Calculated properties

tetragonal Zr2FeIr in P4/mmm, #123
functional: r²SCAN
Fe spin moment magnitude (with SOC): 1.91 Bohr magnetons

Tl2ZnPdF6 in P4/mmm
functional: r²SCAN
Pd spin moment magnitude (with SOC): 1.25 Bohr magnetons